Calculated properties

r2SCAN+rVV10 run on Fr₄SnPo₂Se (space group #36) finished: conventional cell volume (32 atoms) = 1705 Å³
EAM (force field) run on Pd₂PtAu (space group #123) finished: conventional cell volume (Z = 1) = 61.16 Å³
r²SCAN run on Cu₄O (space group #74) finished: conventional cell volume = 1758 Å³, number of formula units Z = 32
vdW-DF3-opt2 run on MoSeS (space group P3m1) finished: conventional cell volume (Z = 8) = 454.6 Å³
SevenNet-l3i5 (machine-learned potential) run on Pt₄FeZn₃ (space group #139) finished: conventional cell volume (16 atoms) = 231.3 Å³, volume per atom = 14.45 Å³
PET-OMat-S (machine-learned potential) run on Co₂Pt₅Ni₃ (space group #12) finished: conventional cell volume (Z = 2) = 267.4 Å³
r²SCAN run on Ti2Ni-type Mg₂Pd finished: conventional cell volume = 1740 Å³, number of atoms in the cell = 96
PET-OMAD-S (machine-learned potential) run on Ba₃Y₂S₆ (space group #139) finished: conventional cell volume = 646.8 Å³, number of atoms in the cell = 22
r²SCAN run on Mg₂Zn₃S₂Te₃ (space group #160) finished: conventional cell volume (hexagonal axes) = 794.8 Å³, number of formula units Z = 3
r²SCAN run on KInMo₂O₈ (space group #148) finished: conventional cell volume (hexagonal axes, Z = 3) = 572.0 Å³
LDA run on ordered YIn₀.₅Al₀.₅N₂ (space group #10) finished: conventional cell volume = 96.94 Å³, number of atoms in the cell = 8
r2SCAN+rVV10 run on In₇AlSb₈ (space group #216) finished: conventional cell volume = 2170 Å³, number of formula units Z = 4
PBEsol run on vanadium dioxide (space group #139) finished: conventional cell volume (24 atoms) = 555.1 Å³
PET-OMat-S (machine-learned potential) run on Ti₆NbMo₂Ni₃ (space group #65) finished: conventional cell volume = 360.3 Å³, number of formula units Z = 2
r²SCAN run on La₂RuCuC (space group #123) finished: conventional cell volume = 108.7 Å³, number of formula units Z = 1
PBEsol run on Ir₃Si₂ (space group #164) finished: conventional cell volume (Z = 1) = 70.10 Å³
mBEEF run on FrBe2BO3F2 (space group R32) finished: conventional cell volume (hexagonal axes) = 385.4 Å³, number of atoms in the cell = 27
LDA run on cubic perovskite strontium stannate finished: conventional cell volume = 65.34 Å³, number of atoms in the cell = 5, volume per atom = 13.07 Å³
r2SCAN+rVV10+SOC run on InGaB₂N₄ (space group #160) finished: conventional cell volume (hexagonal axes) = 226.2 Å³, number of formula units Z = 3, volume per atom = 9.425 Å³
r2SCAN+rVV10 run on ordered BeSe₀.₅S₀.₅ (space group #115) finished: conventional cell volume (4 atoms) = 62.64 Å³, volume per atom = 15.66 Å³
r²SCAN run on Cs₂U₂W₂O₁₃ (space group #2) finished: conventional cell volume = 725.8 Å³, number of atoms in the cell = 38
r²SCAN run on Sc₃Zn₃Al₂ (space group #63) finished: conventional cell volume = 586.9 Å³, number of formula units Z = 4, volume per atom = 18.34 Å³
r²SCAN run on sodium yttrium oxide (space group #166) finished: conventional cell volume (hexagonal axes) = 164.9 Å³, number of formula units Z = 3, volume per atom = 13.74 Å³
LDA run on PtAl₃ (space group #63) finished: conventional cell volume (Z = 4) = 234.9 Å³